First-principles data

GdDyH2I4 (space group P-6m2) by r2SCAN+rVV10 -> Dy–H nearest-neighbor distance 2.31 Å, Gd–H nearest-neighbor distance 2.31 Å, Dy–I nearest-neighbor distance 3.12 Å, Gd–I nearest-neighbor distance 3.14 Å
Eu2H3I (space group P-3m1) by r2SCAN -> Eu–H nearest-neighbor distance 2.39 Å, nearest-neighbour H–H distance 2.61 Å, Eu–I nearest-neighbor distance 3.40 Å
Ba2AuIn (space group P4/mmm) by r2SCAN -> Ba–Au nearest-neighbor distance 3.58 Å, Ba–In nearest-neighbor distance 3.58 Å
potassium praseodymium actinium sulfide K3Pr2AcS6 (space group C2/m) by r2SCAN+rVV10 -> Pr–S nearest-neighbor distance 2.89 Å, Ac–S nearest-neighbor distance 2.98 Å, K–S nearest-neighbor distance 3.18 Å
Y-Cr-Fe compound YCr3Fe9 (space group Imm2) by r2SCAN -> nearest-neighbour Cr–Cr distance 2.28 Å, nearest-neighbour Fe–Fe distance 2.40 Å, Cr–Fe nearest-neighbor distance 2.44 Å, Y–Fe nearest-neighbor distance 3.00 Å
SrIn(BO3)2 (space group R-3) by r2SCAN -> B–O nearest-neighbor distance 1.37 Å, In–O nearest-neighbor distance 2.16 Å, Sr–O nearest-neighbor distance 2.53 Å
Na2IrN (space group P-3m1) by r2SCAN -> Ir–N nearest-neighbor distance 1.85 Å, Na–N nearest-neighbor distance 2.77 Å
barium calcium bismuth selenide Ba2Ca2Bi2Se (space group I4/mmm) by r2SCAN+rVV10 -> Ca–Se nearest-neighbor distance 2.69 Å, Ba–Se nearest-neighbor distance 3.21 Å, Ca–Bi nearest-neighbor distance 3.55 Å
Ho8CoGa3 (space group P63mc) by r2SCAN -> Ho–Co nearest-neighbor distance 2.65 Å, Ho–Ga nearest-neighbor distance 2.91 Å
C12H14N8S2 (space group C2/c) by r2SCAN+rVV10 -> C–H nearest-neighbor distance 1.08 Å, nearest-neighbour N–N distance 1.29 Å, C–N nearest-neighbor distance 1.33 Å, nearest-neighbour C–C distance 1.39 Å, C–S nearest-neighbor distance 1.72 Å
LiPuBi (space group P63/mmc) by r2SCAN -> Li–Bi nearest-neighbor distance 2.86 Å, Li–Pu nearest-neighbor distance 3.37 Å
Ti3Pd2Zn (space group Pmmm) by r2SCAN -> Ti–Pd nearest-neighbor distance 2.78 Å, Ti–Zn nearest-neighbor distance 2.78 Å
strontium chromium tantalum oxide Sr4CrTa3O12 (space group Im-3m) by r2SCAN+U -> Ta–O nearest-neighbor distance 1.99 Å, Cr–O nearest-neighbor distance 2.00 Å, Sr–O nearest-neighbor distance 2.82 Å
Zr-Mo-Ga compound ZrMoGa (space group Imma) by r2SCAN -> nearest-neighbour Mo–Mo distance 2.61 Å, Mo–Ga nearest-neighbor distance 2.65 Å, Zr–Mo nearest-neighbor distance 3.06 Å
GdPS (space group Pnma) by r2SCAN -> nearest-neighbour P–P distance 2.23 Å, Gd–S nearest-neighbor distance 2.77 Å
silver zinc aluminum telluride AgZn2AlTe4 (space group I-42m) by r2SCAN+rVV10 -> Al–Te nearest-neighbor distance 2.62 Å, Zn–Te nearest-neighbor distance 2.65 Å, Ag–Te nearest-neighbor distance 2.76 Å
lithium dysprosium zirconium fluoride Li2DyZrF8 (space group I-4) by r2SCAN -> Li–F nearest-neighbor distance 1.88 Å, Zr–F nearest-neighbor distance 2.21 Å, Dy–F nearest-neighbor distance 2.26 Å
cerium plutonium oxide Ce4Pu3O12 (space group P-1) by r2SCAN+U -> Pu–O nearest-neighbor distance 2.23 Å, Ce–O nearest-neighbor distance 2.31 Å
rubidium sodium hafnium chloride RbNaHfCl6 (space group P-31c) by r2SCAN+rVV10 -> Hf–Cl nearest-neighbor distance 2.46 Å, Na–Cl nearest-neighbor distance 2.76 Å, Rb–Cl nearest-neighbor distance 3.23 Å
Zn-In compound Zn3In4 (space group P6/mmm) by r2SCAN -> nearest-neighbour Zn–Zn distance 2.58 Å, nearest-neighbour In–In distance 2.98 Å, Zn–In nearest-neighbor distance 3.05 Å
Remeika phase Ca3Co4Sn13 by r2SCAN -> Co–Sn nearest-neighbor distance 2.59 Å, nearest-neighbour Sn–Sn distance 3.03 Å, Ca–Sn nearest-neighbor distance 3.30 Å
HfZrPd2Cu2In2 (space group P-4m2) by r2SCAN -> Cu–In nearest-neighbor distance 2.79 Å, Hf–Cu nearest-neighbor distance 2.79 Å, Hf–Pd nearest-neighbor distance 2.79 Å, Pd–In nearest-neighbor distance 2.79 Å, Zr–Pd nearest-neighbor distance 2.82 Å
Ni-Ir compound NiIr2 (space group Cmcm) by r2SCAN -> nearest-neighbour Ir–Ir distance 2.58 Å, Ni–Ir nearest-neighbor distance 2.61 Å
zirconium palladium silicide Zr3Pd7Si4 (space group C2/m) by r2SCAN -> Pd–Si nearest-neighbor distance 2.39 Å, Zr–Si nearest-neighbor distance 2.87 Å
Yb2(SeO4)3 (space group P21/c) by r2SCAN -> Se–O nearest-neighbor distance 1.63 Å, Yb–O nearest-neighbor distance 2.18 Å
Y2In2SeS3 (space group P3m1) by r2SCAN+rVV10 -> Y–S nearest-neighbor distance 2.73 Å, Y–Se nearest-neighbor distance 2.86 Å, In–S nearest-neighbor distance 3.15 Å, In–Se nearest-neighbor distance 3.18 Å
Sr-Ni-Rh-Cu compound Sr2NiRhCu6 (space group R-3) by r2SCAN -> nearest-neighbour Cu–Cu distance 2.43 Å, Ni–Cu nearest-neighbor distance 2.44 Å, Rh–Cu nearest-neighbor distance 2.45 Å, Sr–Rh nearest-neighbor distance 2.88 Å
Cs3P2Cl9 (space group P-3m1) by r2SCAN+rVV10 -> P–Cl nearest-neighbor distance 2.23 Å, Cs–Cl nearest-neighbor distance 3.48 Å
osmium silicide Os2Si3 (space group Pbcn) by r2SCAN -> Os–Si nearest-neighbor distance 2.34 Å
Hf-Ti-Rh-Zn compound HfTiRh4Zn2 (space group P4/mmm) by r2SCAN -> Rh–Zn nearest-neighbor distance 2.63 Å, Ti–Rh nearest-neighbor distance 2.63 Å, Hf–Rh nearest-neighbor distance 2.69 Å
C14H20N6O8S2Zn (space group P-1) by r2SCAN+rVV10 -> O–H nearest-neighbor distance 0.98 Å, C–H nearest-neighbor distance 1.08 Å, C–N nearest-neighbor distance 1.30 Å, C–O nearest-neighbor distance 1.35 Å, nearest-neighbour C–C distance 1.38 Å, C–S nearest-neighbor distance 1.68 Å
AuPu(PO4)2 (space group C2/m) by r2SCAN -> P–O nearest-neighbor distance 1.53 Å, Au–O nearest-neighbor distance 1.93 Å, Pu–O nearest-neighbor distance 2.21 Å